{"compound": "hexagonal CsZnSb(SO4)3", "space_group": "#173", "method": "DFT-r2SCAN", "unit cell volume (Z = 2) [Å³]": 543.6}
{"compound": "SrAg2Zn", "space_group": "R-3m", "method": "DFT-r2SCAN", "unit cell volume (hexagonal axes, 12 atoms) [Å³]": 291.0}
{"compound": "trigonal GeBi4Te7", "space_group": "#164", "method": "rev-vdW-DF2", "unit cell volume (Z = 1) [Å³]": 399.3}
{"compound": "orthorhombic CsSmHgTe3", "space_group": "#63", "method": "r2SCAN+rVV10", "unit cell volume (24 atoms) [Å³]": 900.5}
{"compound": "tetragonal Ti4Re3Ni", "space_group": "#123", "method": "DFT-r2SCAN", "unit cell volume [Å³]": 117.1, "number of atoms in the cell": 8}
{"compound": "WRuCoSi3", "space_group": "Pmm2", "method": "PET-OMat-S (machine-learned potential)", "unit cell volume [Å³]": 89.04, "number of atoms in the cell": 6, "volume per atom [Å³]": 14.84}
{"compound": "Ag2Se", "space_group": "I4132", "method": "DFT-PBE", "unit cell volume [Å³]": 4146, "number of formula units Z": 12}
{"compound": "tetragonal Hf3Mo2Pd", "space_group": "#123", "method": "PET-MAD-S 1.6 (machine-learned potential)", "unit cell volume [Å³]": 108.9, "number of formula units Z": 1}
{"compound": "monoclinic Ta2CS2", "space_group": "#12", "method": "HSE06+D3(BJ)", "unit cell volume [Å³]": 149.6, "number of formula units Z": 2, "volume per atom [Å³]": 14.96}
{"compound": "Mg2ZrIn", "space_group": "P4/mmm", "method": "DFT-PBEsol", "unit cell volume (Z = 1) [Å³]": 83.76, "volume per atom [Å³]": 20.94}
{"compound": "monoclinic BaBi2", "space_group": "#11", "method": "r2SCAN+rVV10", "unit cell volume [Å³]": 224.3, "number of formula units Z": 2, "volume per atom [Å³]": 37.38}
{"compound": "LiScS2", "space_group": "I41/amd", "method": "DFT-r2SCAN", "unit cell volume [Å³]": 284.6, "number of atoms in the cell": 16}